First-principles data

r2SCAN + spin-orbit coupling gives Rb2Hg2PdBr8 (space group C2/m, #12) (remark: The undoped crystal's own electrons and holes change the coefficient by 10 μV/K or more up to 10¹⁸ per cm³ at 900 K, and the second set's often at heavier doping and lower temperature too. Those values hang on the gap, and on giving electrons and holes the same relaxation time. r2SCAN usually makes a gap too narrow; The holes are so heavy that they may hop rather than move in bands, which the calculation assumes) an intrinsic thermopower at 900 K with a scattering rate proportional to the density of states of -972 μV K⁻¹.

r2SCAN + spin-orbit coupling predicts that Ba2LaAg5S6 (space group C2/m) has an intrinsic thermopower at 900 K with a scattering rate proportional to the density of states of -845 μV K⁻¹.

r2SCAN + spin-orbit coupling predicts that Ba2Se3S (space group P1, #1) (remark: The undoped crystal's own electrons and holes change the coefficient by 10 μV/K or more up to 10¹⁹ per cm³ at 900 K, and the second set's often at heavier doping and lower temperature too. Those values, of which some even have their sign reversed, hang on the gap, and on giving electrons and holes the same relaxation time. r2SCAN usually makes a gap too narrow. HSE06 gives these bands a gap of 1.67 eV) has an intrinsic thermopower at 600 K with a scattering rate proportional to the density of states of -790 μV K⁻¹ and an intrinsic thermopower at 900 K with a scattering rate proportional to the density of states of -601 μV K⁻¹.

HSE06 + spin-orbit coupling gives Sn4TeSe2S (space group P2/m, #10) an intrinsic thermopower at 300 K with a scattering rate proportional to the density of states of 38 μV K⁻¹, an intrinsic thermopower at 600 K with a scattering rate proportional to the density of states of 21 μV K⁻¹ and an intrinsic thermopower at 900 K with a scattering rate proportional to the density of states of 11 μV K⁻¹.

HSE06 + spin-orbit coupling predicts that BaZnZr2N4 (space group Cmcm, #63) has an intrinsic thermopower at 900 K with a scattering rate proportional to the density of states of -832 μV K⁻¹.

HSE06 + spin-orbit coupling predicts that TlInS2 (space group R-3m) has an intrinsic thermopower at 600 K with a scattering rate proportional to the density of states of 127 μV K⁻¹ and an intrinsic thermopower at 900 K with a scattering rate proportional to the density of states of 110 μV K⁻¹.

HSE06 + spin-orbit coupling predicts that Zr2Pt2InSb (space group I-42d, #122) has an intrinsic thermopower at 600 K with a scattering rate proportional to the density of states of 62 μV K⁻¹ and an intrinsic thermopower at 900 K with a scattering rate proportional to the density of states of -67 μV K⁻¹.

r2SCAN + spin-orbit coupling predicts that BaCdSbF (space group P4/nmm, #129) (remark: The undoped crystal's own electrons and holes change the coefficient by 10 μV/K or more up to 10¹⁹ per cm³ at 600 K and up to 10¹⁹ at 900 K, and the second set's often at heavier doping and lower temperature too. Those values, of which some even have their sign reversed, hang on the gap, and on giving electrons and holes the same relaxation time. r2SCAN usually makes a gap too narrow. HSE06 gives these bands a gap of 0.65 eV) has an intrinsic thermopower at 300 K with a scattering rate proportional to the density of states of -528 μV K⁻¹, an intrinsic thermopower at 600 K with a scattering rate proportional to the density of states of -311 μV K⁻¹ and an intrinsic thermopower at 900 K with a scattering rate proportional to the density of states of -243 μV K⁻¹.

r2SCAN + spin-orbit coupling predicts that IrN2 (space group P21/c) (remark: The undoped crystal's own electrons and holes change the coefficient by 10 μV/K or more up to 10¹⁹ per cm³ at 600 K and up to 10²⁰ at 900 K, and the second set's often at heavier doping and lower temperature too. Those values hang on the gap, and on giving electrons and holes the same relaxation time. r2SCAN usually makes a gap too narrow. HSE06 gives these bands a gap of 1.10 eV) has an intrinsic thermopower at 300 K with a scattering rate proportional to the density of states of 742 μV K⁻¹, an intrinsic thermopower at 600 K with a scattering rate proportional to the density of states of 373 μV K⁻¹ and an intrinsic thermopower at 900 K with a scattering rate proportional to the density of states of 257 μV K⁻¹.

r2SCAN + spin-orbit coupling gives stannite Cu2ZnSiSe4 (remark: The undoped crystal's own electrons and holes change the coefficient by 10 μV/K or more up to 10¹⁸ per cm³ at 900 K, and the second set's often at heavier doping and lower temperature too. Those values hang on the gap, and on giving electrons and holes the same relaxation time. r2SCAN usually makes a gap too narrow. HSE06 gives these bands a gap of 1.50 eV) an intrinsic thermopower at 600 K with a scattering rate proportional to the density of states of -635 μV K⁻¹ and an intrinsic thermopower at 900 K with a scattering rate proportional to the density of states of -410 μV K⁻¹.

HSE06 + spin-orbit coupling gives YIr4B4 (space group P4_2/n, #86) an intrinsic thermopower at 300 K with a scattering rate proportional to the density of states of -6 μV K⁻¹, an intrinsic thermopower at 600 K with a scattering rate proportional to the density of states of -3 μV K⁻¹ and an intrinsic thermopower at 900 K with a scattering rate proportional to the density of states of 0 μV K⁻¹.

r2SCAN + spin-orbit coupling predicts that half-Heusler YPdBi (space group F-43m) (remark: The undoped crystal's own electrons and holes change the coefficient by 10 μV/K or more up to 10¹⁹ per cm³ at 300 K, up to 10²⁰ at 600 K and up to 10²⁰ at 900 K, and the second set's often at heavier doping and lower temperature too. Those values, of which some even have their sign reversed, hang on the gap, and on giving electrons and holes the same relaxation time. HSE06 gives these bands a gap of 0.12 eV) has an intrinsic thermopower at 300 K with a scattering rate proportional to the density of states of 141 μV K⁻¹, an intrinsic thermopower at 600 K with a scattering rate proportional to the density of states of 103 μV K⁻¹ and an intrinsic thermopower at 900 K with a scattering rate proportional to the density of states of 86 μV K⁻¹.

HSE06 + spin-orbit coupling predicts that half-Heusler ZrRhBi has an intrinsic thermopower at 600 K with a scattering rate proportional to the density of states of 890 μV K⁻¹ and an intrinsic thermopower at 900 K with a scattering rate proportional to the density of states of 561 μV K⁻¹.